Compound  Symmetry  Case  Method  First-shell Sc bond distance (max.) [Å]  ⟨ε⊥⟩ [%]
ScSe₃  Cmcm  +1.2% uniaxial strain along [010]  r2SCAN+D3(BJ)  2.959  -0.061